With r²SCAN, we obtain for Y$_8$NiGa$_2$ (C2/m, No. 12) a total magnetic moment per atom of 0.00 μ_B/atom.
With r2SCAN+rVV10, we obtain for ScSeI (Pmmn, No. 59) an effective mass of electrons of 1.60 m_e.
Calculations on FeNb$_2$S$_6$ (Cm, No. 8) (+1.6% [010] uniaxial strain) with vdW-DF-C09 yield a computed band gap of 1.12 eV.
With PBE0, we obtain for N$_{O}$-V$_{Al}$ in α-Al$_2$O$_3$ (remark: N_O–v_Al can rearrange into a lower defect; the host may rearrange around v_Al(+1); v_Al can rearrange into a lower defect) a binding energy of the complex ((N$_{O}$–V$_{Al}$)$^{+4}$ from N$_{O}^{+3}$ + V$_{Al}^{+1}$, energy released on pairing) of 5.84 eV.
With r2SCAN with HSE06 band edges, we obtain for the point defect Li$_{Ca}$ in pyroxene CaZnGe$_2$O$_6$ (remark: further charges may be stable) a (0/-1) acceptor level above the valence band of 0.99 eV and a (0/-1) acceptor level below the conduction band of 3.51 eV.
With r2SCAN+rVV10, we obtain for La$_3$TiBi$_5$ (P6$_3$/mcm, No. 193) an unscreened free-electron (Drude) plasma energy of 3.08 eV, a minimum principal-axis bare plasma energy ħω_p,min of 1.95 eV, a solar absorptance of an opaque sample of 48 %, a VLT (10 nm film) of 24 % and an average interband ε₂ between 800 and 2500 nm of 25.
Calculations on CaFeSb$_4$O$_{12}$ (P-1, No. 2) with r2SCAN+U yield a theoretical density of 5.66 g cm⁻³ and a ΔE vs. competing phases of 46 meV per atom.
With r²SCAN, we obtain for SrMg2Ag (Cmcm) an ω$_p$ (E ∥ a) of 5.0 eV, an ω$_p$ (E ∥ b) of 3.6 eV and an ω$_p$ (E ∥ c) of 4.8 eV.